First-principles data

When the (010) surface of Ni2Cu13 (P-1) (10.7 Å film) is calculated with r2SCAN, the N(E) within ~0.2 eV of EF is 0.395 states/eV per atom.

When RbPbTbBr6 (P-31c, no. 163) is calculated with r2SCAN+rVV10, the first-neighbor distance r(Tb–Br) is 2.81 angstrom, the first-neighbor distance r(Pb–Br) is 3.02 angstrom and the first-neighbor distance r(Rb–Br) is 3.37 angstrom.

When C15H11NO (P-1) is calculated with r2SCAN+rVV10, the Pugh's ductility index (B/G) is 2.45, the compressional wave velocity is 3.75 km/s, the transverse acoustic velocity is 1.93 km/s, the average elastic wave velocity vm is 2.16 km/s, the T_Debye is 308 K and the κL,min is 0.97 W/m·K.

We ran r2SCAN with HSE06 band edges on a C-for-O substitution in Cd2B2O5 (P-1, no. 2) (site 2i at 0.27 0.7 0.06, in the growth that favours it most) and found that its ΔEf(q = +2) with the Fermi energy at the VBM is 2.07 eV, its ΔEf(q = +1) with the Fermi energy at the VBM is 3.22 eV, its ΔEf(q = 0) with the Fermi energy at the VBM is 5.05 eV, its ΔEf(q = -1) with the Fermi energy at the VBM is 7.74 eV and its ΔEf(q = -2) with the Fermi energy at the VBM is 11.82 eV.

When a Cs vacancy defect in CsYCdSe3 (Cmcm, no. 63) is calculated with r2SCAN+rVV10 with HSE06 band edges (remark: further charges may be stable), the luminescence band width at 300 K for capture of an electron by the defect with charge 0 is 0.52 eV.

When VCl5 (P-1) is calculated with r2SCAN+rVV10, the electron effective mass at 21° from [111] is 7.7 m_e, the electron effective mass at 8° from [1−1−1] is 13 m_e and the me* at 27° from b is 25 m_e.

When GaAl3P2As2 (R3m) is calculated with SevenNet-0 (machine-learned potential), the mean atomic volume is 22.1 Å3/atom.

We ran r2SCAN+rVV10 on Ba4OS3 (Pmm2, no. 25) and found that its main component Vzz of the EFG tensor at O is -1.11 ×10²¹ V/m², its O-site field-gradient asymmetry parameter is 0.50, its magnitude of CQ(O) is 0.684 MHz and its highest nuclear quadrupole resonance frequency of oxygen is 0.197 MHz.

We ran r2SCAN on ordered CaGa1.5Al0.5 (Fmmm, no. 69) and found that its ⟨V_Bader⟩(Ca) is 15.2 Å^3, its ⟨V_Bader⟩(Ga) is 30.2 Å^3 and its ⟨V_Bader⟩(Al) is 18.2 Å^3.

We ran r2SCAN+U shifted to the HSE06 gap on FeHfSbO6 (P42nm) and found that its static refractive index n(0) is 2.06, its high-frequency relative permittivity is 4.23, its optical constant n at 589 nm is 2.11, its Δn(λ → ∞) is 0.106, its optical anisotropy Δn (589 nm) is 0.110 and its Abbe number is 25.

We ran r2SCAN on a Ni-for-Al substitution in Rh2O3(II)-type Al2O3 (1 in 16) and found that its net spin magnetic moment per cell is 1 Bohr magnetons and its largest local spin magnetic moment μ_spin is 0.865 Bohr magnetons.

We ran r2SCAN+rVV10 on AgBiBr4 (P2/c, no. 13) and found that its bulk modulus B0 is 33 GPa.

When MgAs4 (P41212, no. 92) (temperature: 900, bands: hse06, carriers: electrons, doping: 19) is calculated with AMSET without the carriers' screening of phonons (r2SCAN's bands fitted to HSE06's, with spin-orbit coupling), the μe (AMSET, 900 K) is 16 cm²/(V s), the μe (AMSET, 900 K, second-best axis) is 18 cm²/(V s), the relative contribution of polar optical phonons to electron scattering in the pure crystal at 900 K is 95 %, the electron POP scattering rate at 900 K (undoped crystal) is 83.0 per ps, the μn from AMSET at 900 K and 10¹⁹ electrons/cm³ is 13 cm²/(V s) and the electrical conductivity at an electron concentration of 10¹⁹ cm⁻³ and 900 K (AMSET) is 22 S/cm.

We ran r2SCAN+rVV10 on hexagonal WS2 (0001) covered by tetragonal ZnSnAs2 (110) and found that its ideal work of separation is 0.25 J m⁻², its minimum interfacial distance is 3.21 angstrom and its interfacial dipole shift is -0.03 eV.

We ran HSE06 on La2NiPtGe4 (Amm2, no. 38) (1 + 1 superlattice) and found that its calculated bandgap energy is 0.00 eV.

When Rh6IrGa (P4/mmm, no. 123) is calculated with r2SCAN, the stiffness matrix element C11 is 421 GPa, the stiffness matrix element C12 is 199 GPa, the stiffness matrix element C13 is 197 GPa, the stiffness matrix element C33 is 398 GPa, the stiffness matrix element C44 is 156 GPa and the stiffness matrix element C66 is 166 GPa.

When ordered W0.5Mo0.5Se0.5S1.5 (P3m1, no. 156) (at 600 K) is calculated with r2SCAN+rVV10, the grain-interior phonon thermal conductivity parallel to a at 100 nm grain size is 26 W/m·K, the κL along b in a single 100 nm grain is 26 W/m·K and the intragrain lattice thermal conductivity along c for a grain size of 100 nm is 0.31 W/m·K.

We ran PET-OMAD-S (machine-learned potential) on Ti4ZnInO2 (P-6m2, no. 187) (+2.4% biaxial strain in the (10-10) plane, other dimensions held) and found that its lowest zone-center optical phonon frequency (negative if imaginary) is 63.23 cm-1.

We ran r2SCAN+rVV10 on MgGa2Te4 (P-42m, no. 111) (at 600 K) and found that its lattice thermal conductivity along the a axis is 3.1 W/m·K, its b-axis lattice thermal conductivity is 3.1 W/m·K and its c-axis phonon thermal conductivity kph is 1.6 W/m·K.

When Cu2Au6Al (Fmmm, no. 69) is calculated with r2SCAN, the number of electrons in occupied 3d states per Cu atom is 9.8, the occupied Cu 3d band centre relative to EF is -2.64 eV, the number of electrons in occupied 5d states per Au atom is 9.7, the occupied Au 5d band centre relative to EF is -4.84 eV, the number of electrons in occupied 3p states per Al atom is 2.6 and the occupied Al 3p band centre relative to EF is -4.72 eV.

When C2H14N6O6P2Zn (Fdd2, no. 43) is calculated with r2SCAN+rVV10, the elastic shear modulus is 10.1 GPa, the modulus of elasticity is 27.4 GPa, the transverse contraction ratio is 0.35, the crystal density is 1.86 g/cc, the bulk modulus B is 29.8 GPa and the universal elastic anisotropy index is 1.3.

We ran HSE06 on a Sr vacancy defect in palmierite-type Sr3(PO4)2 (site 6c at 0 0 0.21) and found that its acceptor ionization energy (0/-1) is 0.74 eV, its acceptor level (0/-1) below Ec is 6.70 eV, its double acceptor level (-1/-2) above Ev is 0.88 eV and its double acceptor level (-1/-2) below Ec is 6.56 eV.

When CaRhGa4 (Cmcm, no. 63) is calculated with r2SCAN, the real part ε1 of the complex permittivity for 633 nm light is -10 and the imaginary part of the dielectric constant at a wavelength of 633 nm is 22.

When C46H26Cl6 (P-1) is calculated with r2SCAN+rVV10, the E_f is 0.00 eV atom⁻¹.

We ran HSE06 + SOC on Ge4SeS3 (Pm) and found that its thermopower S (undoped, T = 600 K) is -94 μV K⁻¹ and its thermopower S (undoped, T = 900 K) is -60 μV K⁻¹.

We ran r2SCAN+U on Cs2NiF6 (Fm-3m, no. 225) and found that its frequency of the highest phonon mode is 664 cm-1, its highest LO phonon frequency at Γ is 664 cm-1, its average phonon frequency ⟨ω⟩ is 264 cm-1, its Debye temperature θD from the average phonon frequency is 506 K, its width of the widest forbidden frequency range between phonon bands is 163 cm-1 and its zero-point energy is 49.1 meV atom⁻¹.

We ran r2SCAN on GdPdSb2 (P4/nmm, no. 129) and found that its DOS at EF is 0.54 per eV per atom.

We ran WC on Cs5AuSOSe (P4mm) (remark: doubtful: it includes the strain energy of another functional's geometry) and found that its formation energy referenced to the P4/mmm phases of Cs5AuO2Se and Cs5AuS2Se is -6.672 meV atom⁻¹.

We ran r2SCAN on Ag6AuZn2 (C2/m, no. 12) and found that its elastic shear modulus is 24.1 GPa, its modulus of elasticity is 67.3 GPa, its transverse contraction ratio is 0.39, its crystal density is 10.8 g/cc, its bulk modulus B is 105 GPa and its universal elastic anisotropy index is 5.2.

When Sc2RhCuIn4 (Amm2, no. 38) is calculated with r2SCAN, the resistivity–mean free path product along the worst axis is 35.8 ×10⁻¹⁶ Ω m².

When Mn3Pd4Ag (Pmmm, no. 47) is calculated with r2SCAN, the normalized volume derivative of the magnetic moment, (V/M)(dM/dV) is 0.32 and the bulk modulus B is 140 GPa.

We ran r2SCAN on Ca3Ru4Sn4 (I-43m, no. 217) and found that its partial DOS of Ca 3d states at EF per eV and Ca atom is 0.27, its partial DOS of Ru 4d states at EF per eV and Ru atom is 1.09, its partial DOS of Sn 5s states at EF per eV and Sn atom is 0.043 and its partial DOS of Sn 5p states at EF per eV and Sn atom is 0.34.